DFT results

We ran GGA-PBEsol on calcium ferrite-type SrIn₂O₄ and found that its unit-cell volume (28 atoms) is 369.5 Å³.

We ran DFT-LDA on Sn₃Sb₂As (#71) and found that its volume of the unit cell (Z = 2) is 311.6 Å³.

When V₂OCl₄ (#59) is calculated with r2SCAN+U+rVV10, the unit cell volume is 310.4 Å³ and the number of formula units Z is 2.

We ran GGA-PBEsol on ordered K₀.₄Li₀.₆Br (#12) and found that its unit-cell volume is 529.4 Å³ and its number of atoms in the cell is 20.

We ran GGA-PBEsol on CuIn₂SnBi (#156) and found that its unit cell volume (Z = 1) is 125.1 Å³.

When Ta11Al4 (P2/m) is calculated with r²SCAN, the conventional cell volume is 519.3 Å³ and the number of atoms in the cell is 30.

We ran r2SCAN+rVV10 on MgBeSi₂N₄ (#82) and found that its volume of the conventional unit cell (16 atoms) is 150.6 Å³ and its volume per atom is 9.410 Å³.

We ran HSEsol on tetragonal BaC2 (I4/mmm) and found that its unit-cell volume is 133.9 Å³, its number of formula units Z is 2 and its volume per atom is 22.31 Å³.

We ran r²SCAN on Ca6BiSiN2 (Fm-3m) and found that its volume of the unit cell (Z = 4) is 902.8 Å³ and its volume per atom is 22.57 Å³.

We ran GGA-PBEsol on Y₃InAs₂Br₆ (#69) and found that its volume of the conventional unit cell (48 atoms) is 1438 Å³ and its volume per atom is 29.95 Å³.

We ran r2SCAN+rVV10 on K2Sb (R-3m) and found that its conventional cell volume (hexagonal axes, Z = 6) is 712.1 Å³ and its volume per atom is 39.56 Å³.

We ran r²SCAN on LiSiBO₄ (#7) and found that its unit cell volume is 131.0 Å³, its number of atoms in the cell is 14 and its volume per atom is 9.360 Å³.

We ran GGA-PBEsol on SrZnAsF (#129) and found that its unit cell volume is 149.8 Å³, its number of formula units Z is 2 and its volume per atom is 18.73 Å³.

We ran r2SCAN+rVV10 on Cs₂Rb₂HgSb₂ (#166) and found that its conventional cell volume (hexagonal axes) is 1072 Å³, its number of atoms in the cell is 21 and its volume per atom is 51.04 Å³.

When KPrO₂ (#166) is calculated with r²SCAN, the unit cell volume (hexagonal axes, 12 atoms) is 211.3 Å³.

When half-Heusler YPdBi is calculated with GGA-PBE, the volume of the conventional unit cell (Z = 4) is 304.8 Å³.

We ran r2SCAN+rVV10 on NaCuS (#63) and found that its volume of the conventional unit cell (12 atoms) is 253.3 Å³.

When Ca₃Al₈B₁₂ (#123) is calculated with GGA-PBEsol, the cell volume V is 306.4 Å³, the number of atoms in the cell is 23 and the volume per atom is 13.32 Å³.

When ordered Mg₀.₅Zn₀.₅ (#221) is calculated with r²SCAN, the unit cell volume is 34.72 Å³, the number of atoms in the cell is 2 and the volume per atom is 17.36 Å³.

We ran r²SCAN on BaZn₂ (#74) and found that its unit cell volume (12 atoms) is 309.1 Å³.

When MoCo₂Pt (#123) is calculated with r²SCAN, the unit cell volume (4 atoms) is 51.71 Å³.

When Ag₂HgGeTeSSe₂ (#1) is calculated with GGA-PBEsol, the cell volume (8 atoms) is 208.6 Å³.

We ran HISS on Au₂Zn (#36) and found that its unit cell volume is 202.2 Å³, its number of formula units Z is 4 and its volume per atom is 16.85 Å³.

We ran PET-OMat-S (machine-learned potential) on Mo6BC3 (Amm2) and found that its unit cell volume is 223.3 Å³, its number of formula units Z is 2 and its volume per atom is 11.16 Å³.